Simulation summary

r²SCAN run on Co4NiPt3 [Immm] finished: formation energy from the elements = -0.11 eV per atom
r²SCAN run on Zn₂GeAs₄ [No. 62], at 300 K finished: phononic part of the thermal conductivity for heat flow along the crystallographic a axis = 4.1 W/mK, LTC along the b-axis = 5.6 W/mK, lattice thermal conductivity along [001] = 4.7 W/mK
HSE06 with spin–orbit coupling run on SrO₂ [No. 62], CB electrons finished: S (600 K, doping 1e+18 cm⁻³) = -652 μV/K, S (600 K, doping 1e+19 cm⁻³) = -455 μV/K, S (600 K, doping 1e+20 cm⁻³) = -262 μV/K, S (600 K, doping 1e+21 cm⁻³) = -99 μV/K
HISS run on Cu2Co3PtAl2 [Pmmm] finished: calculated VBM–CBM gap = 0.00 eV